First-principles data

| formula | space group | functional | result |
|---|---|---|---|
| SrCa2P2 | P-3m1 | r2SCAN+rVV10 | square root of the c-axis mean-square displacement (MSD) of Sr at 298 K 0.102 angstrom; 298 K rms displacement ⟨u_⊥c²⟩^(1/2) of strontium atoms 0.111 angstrom; square root of the c-axis mean-square displacement (MSD) of Ca at 298 K 0.111 angstrom; 298 K rms displacement ⟨u_⊥c²⟩^(1/2) of calcium atoms 0.100 angstrom; square root of the c-axis mean-square displacement (MSD) of P at 298 K 0.106 angstrom; 298 K rms displacement ⟨u_⊥c²⟩^(1/2) of phosphorus atoms 0.096 angstrom |
| BaMn(SO4)2 | R-3 | r2SCAN+U | square root of the c-axis mean-square displacement (MSD) of Ba at 298 K 0.107 angstrom; 298 K rms displacement ⟨u_⊥c²⟩^(1/2) of barium atoms 0.093 angstrom; square root of the c-axis mean-square displacement (MSD) of Mn at 298 K 0.094 angstrom; 298 K rms displacement ⟨u_⊥c²⟩^(1/2) of manganese atoms 0.092 angstrom; square root of the c-axis mean-square displacement (MSD) of S at 298 K 0.090 angstrom; 298 K rms displacement ⟨u_⊥c²⟩^(1/2) of sulfur atoms 0.079 angstrom |
| Zn3Mn9O16 | P-4m2 | r2SCAN+U | square root of the c-axis mean-square displacement (MSD) of Zn at 298 K 0.077 angstrom; 298 K rms displacement ⟨u_⊥c²⟩^(1/2) of zinc atoms 0.075 angstrom; square root of the c-axis mean-square displacement (MSD) of Mn at 298 K 0.077 angstrom; 298 K rms displacement ⟨u_⊥c²⟩^(1/2) of manganese atoms 0.064 angstrom; square root of the c-axis mean-square displacement (MSD) of O at 298 K 0.084 angstrom; 298 K rms displacement ⟨u_⊥c²⟩^(1/2) of oxygen atoms 0.071 angstrom |
| CdBe4Te5 | I-4m2 | r2SCAN+rVV10 | square root of the c-axis mean-square displacement (MSD) of Cd at 298 K 0.107 angstrom; 298 K rms displacement ⟨u_⊥c²⟩^(1/2) of cadmium atoms 0.131 angstrom; square root of the c-axis mean-square displacement (MSD) of Be at 298 K 0.105 angstrom; 298 K rms displacement ⟨u_⊥c²⟩^(1/2) of beryllium atoms 0.105 angstrom; square root of the c-axis mean-square displacement (MSD) of Te at 298 K 0.090 angstrom; 298 K rms displacement ⟨u_⊥c²⟩^(1/2) of tellurium atoms 0.092 angstrom |